Calculated properties

r2SCAN meta-GGA gives C1 Ca1 Ni2 (P6422, No. 181) a unit cell volume (12 atoms) of 151.4 Å³.
DFT (PBE) predicts that Bi2TaSbO8 (Cm) has a unit cell volume (24 atoms) of 342.6 Å³ and a volume per atom of 14.28 Å³.
r2SCAN meta-GGA gives Al4 Nb5 Ti1 W2 (I4mm, No. 107) a unit cell volume (24 atoms) of 399.2 Å³ and a volume per atom of 16.63 Å³.
DFT (PBE) gives Mn1 O4 Pb2 Zn1 (P4/mmm, No. 123) (remark: not the ground state) a unit cell volume (Z = 1) of 125.5 Å³.
HSE06 hybrid DFT predicts that O2 Sr1 (Pa-3, No. 205) has a unit cell volume of 191.7 Å³ and a number of atoms in the cell of 12.
r2SCAN meta-GGA predicts that Hf1 Ir2 Mg1 (P4/mmm, No. 123) has a unit cell volume (4 atoms) of 64.36 Å³.
TM predicts that 3C-SiC has a unit cell volume of 81.99 Å³, a number of formula units Z of 4 and a volume per atom of 10.25 Å³.
r2SCAN meta-GGA predicts that B3 Nb1 Ti1 (Cmcm, No. 63) has a unit cell volume (20 atoms) of 194.0 Å³.
DFT-LDA predicts that rock-salt HfN has a unit cell volume (8 atoms) of 89.04 Å³.
r2SCAN meta-GGA predicts that Ir1 Pb1 (P6/mmm, No. 191) has a unit cell volume (Z = 3) of 128.8 Å³ and a volume per atom of 21.47 Å³.
r2SCAN meta-GGA predicts that Au1 Ni2 Sn4 (R-3m, No. 166) has a unit cell volume (hexagonal axes, 21 atoms) of 413.8 Å³ and a volume per atom of 19.70 Å³.
HISS predicts that Ca3La3As2PS3 (Cm) has a unit cell volume (24 atoms) of 636.7 Å³ and a volume per atom of 26.53 Å³.